Calculated properties

CaAl2Sb2O7 [R-3], temperature: 900, bands: hse06, carriers: electrons, doping: 19; AMSET without the carriers' screening of phonons (r2SCAN's bands fitted to HSE06's, with spin-orbit coupling); mobility of electrons at 900 K by AMSET: 2 cm²/(V s); mobility of electrons at 900 K by AMSET along the second-best axis: 4 cm²/(V s); share of polar phonons in the pure crystal's scattering of electrons at 900 K: 96 %; rate at which polar phonons scatter electrons in the pure crystal at 900 K: 718.7 per ps; mobility with 10¹⁹ electrons per cm³ at 900 K by AMSET: 2 cm²/(V s); conductivity with 10¹⁹ electrons per cm³ at 900 K by AMSET: 4 S/cm